DFT-PBEsol run on AgCuMgSiSe4 (No. 82) finished: cell volume V = 368.5 Å³, number of formula units Z = 2
DFT (LDA) run on AlInBP3 (No. 31) finished: cell volume = 216.1 Å³, number of atoms in the cell = 12
DFT (r2SCAN) run on ZnBa2Sb2 (No. 72) finished: volume of the conventional unit cell = 724.2 Å³, number of formula units Z = 4, volume per atom = 36.21 Å³
DFT (r2SCAN) run on PdBaPo (No. 194) finished: volume of the conventional unit cell = 187.9 Å³, number of atoms in the cell = 6
N12 run on Au2MgSiS4 (No. 121) finished: cell volume (Z = 2) = 331.2 Å³
MS2 run on GaAgSr2 (No. 123) finished: unit cell volume = 117.5 Å³, number of atoms in the cell = 4, volume per atom = 29.37 Å³
r²SCAN+rVV10 run on Tl2TiO3 (Pnma) finished: cell volume (24 atoms) = 433.0 Å³, volume per atom = 18.04 Å³
r²SCAN+rVV10 run on Ga2I3 (No. 14) finished: volume of the conventional unit cell = 734.6 Å³, number of formula units Z = 4, volume per atom = 36.73 Å³
SevenNet-l3i5 (machine-learned potential) run on marcasite-type RuN2 finished: unit cell volume = 55.18 Å³, number of formula units Z = 2, volume per atom = 9.197 Å³
DFT-PBEsol run on IrB3 (No. 194) finished: cell volume V (8 atoms) = 67.45 Å³
HSE06+D3 run on Tl2S (R3) finished: cell volume V (hexagonal axes, 81 atoms) = 2240 Å³, volume per atom = 27.66 Å³
DFT (r2SCAN) run on Mg2P2Se6 (No. 148) finished: volume of the unit cell (hexagonal axes, Z = 3) = 754.2 Å³
DFT-PBE run on Pb2S5O10 (No. 5) finished: unit cell volume = 593.0 Å³, number of atoms in the cell = 34, volume per atom = 17.44 Å³
DFT (r2SCAN) run on Ni5RbAs3 (No. 63) finished: cell volume V = 553.3 Å³, number of formula units Z = 4
hybrid DFT (HSE06) run on MoGeAs (No. 8) finished: cell volume = 198.1 Å³, number of atoms in the cell = 12, volume per atom = 16.51 Å³
MACE-MPA-0 (machine-learned potential) run on BiAlS2 (No. 2) finished: conventional cell volume = 179.5 Å³, number of formula units Z = 2, volume per atom = 22.43 Å³
vdW-DF3-opt2 run on Th2CTe (No. 166) finished: unit cell volume (hexagonal axes, 12 atoms) = 293.9 Å³, volume per atom = 24.49 Å³
rVV10 run on Zr2S3Se (Pmn21) finished: unit-cell volume = 290.3 Å³, number of atoms in the cell = 12
SevenNet-l3i5+D3(BJ) (machine-learned potential) run on Y3LaO4I4 (No. 107) finished: cell volume (Z = 2) = 580.1 Å³
DFT-PBE run on zinc-blende InSb (No. 216) finished: conventional cell volume (Z = 4) = 292.1 Å³
r²SCANh run on Cu7Se4 (No. 62) finished: volume of the conventional unit cell (Z = 4) = 760.8 Å³, volume per atom = 17.29 Å³
hybrid DFT (HSE06) run on antiperovskite InSc3N finished: unit-cell volume (5 atoms) = 88.37 Å³
r²SCAN+D3(BJ) run on Pt4SSe7 (P3m1) finished: unit cell volume = 248.6 Å³, number of atoms in the cell = 12, volume per atom = 20.72 Å³
OFR2 run on Al2InP2Sb (No. 156) finished: conventional cell volume = 147.2 Å³, number of formula units Z = 1